Simulation summary

Task: estimate the HSE03 result for ZrNb₃C₃ (R3m, rhombohedral).
Answer: unit cell volume (hexagonal axes, 21 atoms) 269.3 Å³

Q: What does r2SCAN+rVV10 give for BiGaO₃ (Pc, monoclinic)?
A: The unit cell volume is 128.3 Å³ and the number of formula units Z is 2.

Task: estimate the PET-OMAD-S (machine-learned potential) result for K2TlGaSe6 (Cm).
Answer: cell volume V 547.7 Å³ and number of atoms in the cell 20

Q: What does r2SCAN+rVV10 give for BaIn₃I₅ (Cmcm, orthorhombic)?
A: The cell volume (Z = 4) is 1491 Å³.

Q: What does HSEsol give for ZrRuRhGa (F4̄3m, cubic)?
A: The unit cell volume is 238.2 Å³ and the number of formula units Z is 4.

Task: estimate the DFT-r2SCAN result for Mg₄W₃TeO₁₆ (C2, monoclinic).
Answer: cell volume V (48 atoms) 525.4 Å³

Task: estimate the DFT-PBEsol result for Cs2HfBr2Cl3I (Fmm2).
Answer: unit-cell volume (Z = 4) 1256 Å³

Q: What does DFT-r2SCAN give for Sc₄Co₇Ge₆ (Im3̄m, cubic)?
A: The unit-cell volume (Z = 2) is 474.6 Å³ and the volume per atom is 13.96 Å³.

Q: What does r2SCAN+rVV10 give for Tl₂HgPtBr₆ (Fm3̄m, cubic)?
A: The volume of the conventional unit cell is 1228 Å³ and the number of atoms in the cell is 40.

Q: What does DFT-r2SCAN give for Zr₂Ta₂C₃ (C2/m, monoclinic)?
A: The conventional cell volume is 191.1 Å³ and the number of formula units Z is 2.

Task: estimate the DFT-PBEsol result for Nb₄C₃ (C2/m, monoclinic).
Answer: cell volume V 172.3 Å³, number of atoms in the cell 14 and volume per atom 12.31 Å³

Q: What does SevenNet-l3i5 (machine-learned potential) give for CeCoGe (P4/nmm, tetragonal)?
A: The unit-cell volume (6 atoms) is 115.4 Å³.